Calculations on V6NiSi (Pm-3) with r²SCAN yield an imaginary part of the interband dielectric function at 0.5 eV of 88, an imaginary part of the interband dielectric function at 0.75 eV of 66, an imaginary part of the interband dielectric function at 1 eV of 65, an imaginary part of the interband dielectric function at 1.25 eV of 63, an imaginary part of the interband dielectric function at 1.5 eV of 54 and an imaginary part of the interband dielectric function at 2 eV of 32.